Calculated properties

Formula, Symmetry, Method, Result
Y2C electride, R-3m, PBE, cell volume V (hexagonal axes) 207.4 Å³; number of atoms in the cell 9
CoScVS4, C2/m, r2SCAN+rVV10, cell volume V 527.5 Å³; number of formula units Z 4
cubic Mg2Ge, -, MACE-MPA-0 (machine-learned potential), cell volume V (12 atoms) 260.5 Å³
shandite-type Pd3Pb2S2, -, PBE, cell volume V (hexagonal axes) 454.9 Å³; number of formula units Z 3